According to MACE-MPA-0 (machine-learned potential), monoclinic Ti2GeO6 (space group C2) has a unit cell volume (18 atoms) of 327.2 Å³ and a volume per atom of 18.18 Å³.
At the DFT-PBEsol level, monoclinic InAlSb2 (space group C2) shows a volume of the conventional unit cell of 254.7 Å³ and a number of formula units Z of 2.
According to DFT (r2SCAN), orthorhombic Sr2Bi2S7 (space group Imma) has a conventional cell volume of 1166 Å³ and a number of atoms in the cell of 44.
According to PET-OMat-S (machine-learned potential), orthorhombic NbNi3 (space group Pmmn) has a cell volume V of 98.88 Å³ and a number of formula units Z of 2.
At the DFT (r2SCAN) level, PdCoIn2 (space group Fm-3m) shows a unit cell volume (Z = 4) of 266.7 Å³.
At the HSE06+D3 level, monoclinic indium(III) bromide (InBr3) (space group C2/m) shows a unit cell volume (Z = 4) of 483.4 Å³ and a volume per atom of 30.21 Å³.
At the DFT-PBE level, FeSi-type cobalt monosilicide shows a cell volume of 86.96 Å³ and a number of formula units Z of 4.
At the SevenNet-0 (machine-learned potential) level, Nb2Co (space group I4/mcm) shows a cell volume of 188.5 Å³, a number of atoms in the cell of 12 and a volume per atom of 15.71 Å³.